Simulation summary

Task: estimate the r²SCAN result for CaFe2Si2B in P4/mmm.
Answer: electric field gradient (EFG) Vzz at calcium nuclei -2.09 ×10²¹ V/m², quadrupole asymmetry parameter for calcium 0.00, magnitude of CQ(Ca) 2.06 MHz, highest pure quadrupole resonance frequency of calcium 0.441 MHz, electric field gradient (EFG) Vzz at iron nuclei 3.91 ×10²¹ V/m² and quadrupole asymmetry parameter for iron 0.60

Task: estimate the r²SCAN result for monoclinic KTlO in No. 12.
Answer: electric field gradient (EFG) Vzz at oxygen nuclei -1.76 ×10²¹ V/m², quadrupole asymmetry parameter for oxygen 0.03, magnitude of CQ(O) 1.09 MHz and highest pure quadrupole resonance frequency of oxygen 0.326 MHz

Q: What does r2SCAN+rVV10 give for trigonal In2Sn2Bi in No. 164?
A: The electric field gradient (EFG) Vzz at bismuth nuclei is -15.4 ×10²¹ V/m², the quadrupole asymmetry parameter for bismuth is 0.00, the magnitude of CQ(Bi) is 157 MHz and the highest pure quadrupole resonance frequency of bismuth is 26.2 MHz.

Q: What does r2SCAN+rVV10 give for RbKHfTe3 in P21/m?
A: The electric field gradient (EFG) Vzz at rubidium nuclei is 2.87 ×10²¹ V/m², the quadrupole asymmetry parameter for rubidium is 0.77, the magnitude of CQ(Rb) is 9.27 MHz, the highest pure quadrupole resonance frequency of rubidium is 5.07 MHz, the electric field gradient (EFG) Vzz at potassium nuclei is -1.49 ×10²¹ V/m² and the quadrupole asymmetry parameter for potassium is 0.30.

Task: estimate the r²SCAN result for orthorhombic HfZrCo2H6 in No. 38.
Answer: electric field gradient (EFG) Vzz at hafnium nuclei -7.12 ×10²¹ V/m², quadrupole asymmetry parameter for hafnium 0.72, magnitude of CQ(Hf) 580 MHz, highest pure quadrupole resonance frequency of hafnium 117 MHz, electric field gradient (EFG) Vzz at zirconium nuclei -3.67 ×10²¹ V/m² and quadrupole asymmetry parameter for zirconium 0.44

Q: What does r2SCAN+rVV10 give for RaHCl3 in P21/c?
A: The electric field gradient (EFG) Vzz at radium nuclei is -19.6 ×10²¹ V/m², the quadrupole asymmetry parameter for radium is 0.82, the electric field gradient (EFG) Vzz at hydrogen nuclei is 1.11 ×10²¹ V/m², the quadrupole asymmetry parameter for hydrogen is 0.06, the magnitude of CQ(H) is 0.077 MHz and the highest pure quadrupole resonance frequency of hydrogen is 0.059 MHz.

Q: What does r²SCAN give for tetragonal LaYCuZn in No. 99?
A: The electric field gradient (EFG) Vzz at copper nuclei is -0.56 ×10²¹ V/m², the quadrupole asymmetry parameter for copper is 0.00, the magnitude of CQ(Cu) is 2.96 MHz, the highest pure quadrupole resonance frequency of copper is 1.48 MHz, the electric field gradient (EFG) Vzz at zinc nuclei is -0.98 ×10²¹ V/m² and the quadrupole asymmetry parameter for zinc is 0.00.

Q: What does r²SCAN give for tetragonal YTiNi2 in No. 123?
A: The electric field gradient (EFG) Vzz at yttrium nuclei is -13.4 ×10²¹ V/m², the quadrupole asymmetry parameter for yttrium is 0.00, the electric field gradient (EFG) Vzz at titanium nuclei is 3.32 ×10²¹ V/m², the quadrupole asymmetry parameter for titanium is 0.00, the magnitude of CQ(Ti) is 19.9 MHz and the highest pure quadrupole resonance frequency of titanium is 4.25 MHz.

Task: estimate the r2SCAN+rVV10 result for C16H26Cl4N2O8Pt in P-1.
Answer: electric field gradient (EFG) Vzz at nitrogen nuclei -1.99 ×10²¹ V/m², quadrupole asymmetry parameter for nitrogen 0.36, magnitude of CQ(N) 0.984 MHz and highest pure quadrupole resonance frequency of nitrogen 0.828 MHz

Q: What does r²SCAN give for NaYb2OsO6 in Pmn21?
A: The electric field gradient (EFG) Vzz at sodium nuclei is -2.91 ×10²¹ V/m², the quadrupole asymmetry parameter for sodium is 0.44, the magnitude of CQ(Na) is 7.33 MHz and the highest pure quadrupole resonance frequency of sodium is 3.78 MHz.

Q: What does r²SCAN give for Ta3Cr8Ga in P3m1?
A: The electric field gradient (EFG) Vzz at gallium nuclei is 0.01 ×10²¹ V/m².

Q: What does r²SCAN give for monoclinic Bi2MgTiO6 in No. 14?
A: The electric field gradient (EFG) Vzz at bismuth nuclei is -14.0 ×10²¹ V/m², the quadrupole asymmetry parameter for bismuth is 0.26, the magnitude of CQ(Bi) is 142 MHz, the highest pure quadrupole resonance frequency of bismuth is 23.6 MHz, the electric field gradient (EFG) Vzz at magnesium nuclei is -0.30 ×10²¹ V/m² and the quadrupole asymmetry parameter for magnesium is 0.72.

Task: estimate the r²SCAN result for ZrTi2Zn9 in R-3m.
Answer: electric field gradient (EFG) Vzz at zirconium nuclei -0.42 ×10²¹ V/m², quadrupole asymmetry parameter for zirconium 0.00, magnitude of CQ(Zr) 1.80 MHz, highest pure quadrupole resonance frequency of zirconium 0.540 MHz, electric field gradient (EFG) Vzz at titanium nuclei 0.04 ×10²¹ V/m² and quadrupole asymmetry parameter for titanium 0.00

Task: estimate the r²SCAN result for tetragonal Pd7InSn2 in No. 139.
Answer: electric field gradient (EFG) Vzz at indium nuclei -1.93 ×10²¹ V/m², quadrupole asymmetry parameter for indium 0.00, magnitude of CQ(In) 36.0 MHz, highest pure quadrupole resonance frequency of indium 6.00 MHz, electric field gradient (EFG) Vzz at tin nuclei -7.58 ×10²¹ V/m² and quadrupole asymmetry parameter for tin 0.00

Task: estimate the r²SCAN result for orthorhombic SrRh2Si in No. 59.
Answer: electric field gradient (EFG) Vzz at strontium nuclei -5.07 ×10²¹ V/m², quadrupole asymmetry parameter for strontium 0.93, magnitude of CQ(Sr) 37.4 MHz, highest pure quadrupole resonance frequency of strontium 5.77 MHz, electric field gradient (EFG) Vzz at rhodium nuclei -6.90 ×10²¹ V/m² and quadrupole asymmetry parameter for rhodium 0.40

Q: What does r2SCAN+rVV10 give for orthorhombic Ba2Pd2Bi3 in No. 63?
A: The electric field gradient (EFG) Vzz at palladium nuclei is 2.84 ×10²¹ V/m², the quadrupole asymmetry parameter for palladium is 0.12, the magnitude of CQ(Pd) is 45.3 MHz and the highest pure quadrupole resonance frequency of palladium is 13.6 MHz.

Q: What does r²SCAN give for monoclinic Na3NpV2S6 in No. 12?
A: The electric field gradient (EFG) Vzz at vanadium nuclei is -4.42 ×10²¹ V/m², the quadrupole asymmetry parameter for vanadium is 0.60, the magnitude of CQ(V) is 5.55 MHz and the highest pure quadrupole resonance frequency of vanadium is 1.15 MHz.

Task: estimate the r²SCAN result for hexagonal Sc3PtAuIn3 in No. 174.
Answer: electric field gradient (EFG) Vzz at scandium nuclei 3.16 ×10²¹ V/m², quadrupole asymmetry parameter for scandium 0.46, magnitude of CQ(Sc) 16.8 MHz, highest pure quadrupole resonance frequency of scandium 3.52 MHz, electric field gradient (EFG) Vzz at indium nuclei -9.13 ×10²¹ V/m² and quadrupole asymmetry parameter for indium 0.32

Task: estimate the r²SCAN result for hexagonal Mg3RhIr2Ga3 in No. 189.
Answer: electric field gradient (EFG) Vzz at magnesium nuclei -1.29 ×10²¹ V/m², quadrupole asymmetry parameter for magnesium 0.65, magnitude of CQ(Mg) 6.20 MHz, highest pure quadrupole resonance frequency of magnesium 1.74 MHz and quadrupole asymmetry parameter for rhodium 0.00

Task: estimate the r2SCAN+rVV10 result for C6H5NO4S in P21/c.
Answer: electric field gradient (EFG) Vzz at nitrogen nuclei -1.78 ×10²¹ V/m², quadrupole asymmetry parameter for nitrogen 0.65, magnitude of CQ(N) 0.881 MHz, highest pure quadrupole resonance frequency of nitrogen 0.803 MHz, electric field gradient (EFG) Vzz at sulfur nuclei 16.4 ×10²¹ V/m² and quadrupole asymmetry parameter for sulfur 0.41

Task: estimate the r²SCAN result for orthorhombic Pt2TlSn in No. 59.
Answer: electric field gradient (EFG) Vzz at thallium nuclei 21.9 ×10²¹ V/m², quadrupole asymmetry parameter for thallium 0.40, electric field gradient (EFG) Vzz at tin nuclei 8.69 ×10²¹ V/m² and quadrupole asymmetry parameter for tin 0.19

Q: What does r²SCAN give for beta-USi2 in No. 191?
A: The electric field gradient (EFG) Vzz at silicon nuclei is -2.58 ×10²¹ V/m² and the quadrupole asymmetry parameter for silicon is 0.15.

Q: What does r2SCAN+U give for triclinic BaCu3V2O8(OH)2 in No. 2?
A: The electric field gradient (EFG) Vzz at barium nuclei is -18.7 ×10²¹ V/m², the quadrupole asymmetry parameter for barium is 0.10, the magnitude of CQ(Ba) is 107 MHz, the highest pure quadrupole resonance frequency of barium is 53.5 MHz, the electric field gradient (EFG) Vzz at vanadium nuclei is -1.17 ×10²¹ V/m² and the quadrupole asymmetry parameter for vanadium is 0.55.

Q: What does r2SCAN+rVV10 give for monoclinic Na2Po5 in No. 12?
A: The electric field gradient (EFG) Vzz at sodium nuclei is 0.44 ×10²¹ V/m², the quadrupole asymmetry parameter for sodium is 0.35, the magnitude of CQ(Na) is 1.12 MHz and the highest pure quadrupole resonance frequency of sodium is 0.569 MHz.

Task: estimate the r²SCAN result for monoclinic Ba3Al2N4 in No. 15.
Answer: electric field gradient (EFG) Vzz at aluminum nuclei 1.15 ×10²¹ V/m², quadrupole asymmetry parameter for aluminum 0.91, magnitude of CQ(Al) 4.06 MHz and highest pure quadrupole resonance frequency of aluminum 1.09 MHz

Q: What does r²SCAN give for orthorhombic Na3O(OH) in No. 46?
A: The electric field gradient (EFG) Vzz at hydrogen nuclei is 4.40 ×10²¹ V/m², the quadrupole asymmetry parameter for hydrogen is 0.01, the magnitude of CQ(H) is 0.304 MHz and the highest pure quadrupole resonance frequency of hydrogen is 0.229 MHz.

Q: What does r²SCAN give for tetragonal TiNbGe in No. 129?
A: The electric field gradient (EFG) Vzz at titanium nuclei is -0.97 ×10²¹ V/m², the quadrupole asymmetry parameter for titanium is 0.20, the magnitude of CQ(Ti) is 5.77 MHz, the highest pure quadrupole resonance frequency of titanium is 1.23 MHz, the electric field gradient (EFG) Vzz at niobium nuclei is -7.66 ×10²¹ V/m² and the quadrupole asymmetry parameter for niobium is 0.01.

Task: estimate the r2SCAN+rVV10 result for rhombohedral KIBrF in No. 160.
Answer: electric field gradient (EFG) Vzz at fluorine nuclei 11.9 ×10²¹ V/m² and quadrupole asymmetry parameter for fluorine 0.00

Task: estimate the r²SCAN result for orthorhombic BaLaRh2In4 in No. 38.
Answer: electric field gradient (EFG) Vzz at barium nuclei -4.64 ×10²¹ V/m², quadrupole asymmetry parameter for barium 0.89, magnitude of CQ(Ba) 26.5 MHz, highest pure quadrupole resonance frequency of barium 14.9 MHz, electric field gradient (EFG) Vzz at lanthanum nuclei 6.35 ×10²¹ V/m² and quadrupole asymmetry parameter for lanthanum 0.40

Q: What does r2SCAN+rVV10 give for orthorhombic CdZnMnTe3 in No. 44?
A: The electric field gradient (EFG) Vzz at cadmium nuclei is -2.50 ×10²¹ V/m², the quadrupole asymmetry parameter for cadmium is 0.62, the electric field gradient (EFG) Vzz at zinc nuclei is 0.84 ×10²¹ V/m², the quadrupole asymmetry parameter for zinc is 0.23, the magnitude of CQ(Zn) is 2.46 MHz and the highest pure quadrupole resonance frequency of zinc is 0.732 MHz.

Q: What does r2SCAN+rVV10 give for K2CuSbCl6 in P1?
A: The electric field gradient (EFG) Vzz at copper nuclei is 2.17 ×10²¹ V/m², the quadrupole asymmetry parameter for copper is 0.81, the magnitude of CQ(Cu) is 11.5 MHz, the highest pure quadrupole resonance frequency of copper is 6.37 MHz, the electric field gradient (EFG) Vzz at antimony nuclei is -5.95 ×10²¹ V/m² and the quadrupole asymmetry parameter for antimony is 0.48.

Q: What does r²SCAN give for Nb3C2 in R-3c?
A: The electric field gradient (EFG) Vzz at niobium nuclei is 8.29 ×10²¹ V/m², the quadrupole asymmetry parameter for niobium is 0.80, the magnitude of CQ(Nb) is 64.1 MHz, the highest pure quadrupole resonance frequency of niobium is 10.1 MHz, the electric field gradient (EFG) Vzz at carbon nuclei is 0.33 ×10²¹ V/m² and the quadrupole asymmetry parameter for carbon is 0.00.